Calculated properties

Compound  Symmetry  Functional  Result
ThSbTe  No. 129  r2SCAN+rVV10  cell volume 178.9 Å³; number of atoms in the cell 6
Sm3TlC  Pm-3m  r²SCAN  cell volume 128.0 Å³; number of formula units Z 1
FePd  R-3m  r²SCAN  cell volume (hexagonal axes) 82.56 Å³; number of formula units Z 3
Th3Tl5  No. 63  r2SCAN+rVV10  cell volume (32 atoms) 896.3 Å³; volume per atom 28.01 Å³
AgNbWO6  No. 113  HSE06  cell volume (18 atoms) 232.2 Å³
ordered Ba0.5Ca0.5F2  No. 166  PBEsol  cell volume (hexagonal axes, 18 atoms) 294.8 Å³
WRe2B6  No. 63  r²SCAN  cell volume (Z = 4) 331.6 Å³; volume per atom 9.210 Å³
Cs3KAu2AsP  No. 6  r²SCAN  cell volume 277.1 Å³; number of formula units Z 1; volume per atom 34.64 Å³
Al2SbP  No. 115  r2SCAN+rVV10  cell volume 97.96 Å³; number of formula units Z 1; volume per atom 24.49 Å³
TiNbCrN3  No. 164  PET-OMat-S (machine-learned potential)  cell volume 117.8 Å³; number of formula units Z 2; volume per atom 9.816 Å³
Zr2Mo2Si  No. 129  r²SCAN  cell volume (10 atoms) 177.4 Å³
AgCuIn2Se4  No. 82  optPBE-vdW  cell volume 441.1 Å³; number of atoms in the cell 16; volume per atom 27.57 Å³
RhGe  No. 221  PBE  cell volume (2 atoms) 29.18 Å³
Ca5Sb2Te2  No. 64  r²SCAN  cell volume (Z = 4) 1136 Å³
Ti3Nb3C4N2  No. 99  HSE06  cell volume 124.2 Å³; number of atoms in the cell 12
Ba2Co4Cu2As5  No. 139  PBE  cell volume 484.1 Å³; number of formula units Z 2; volume per atom 18.62 Å³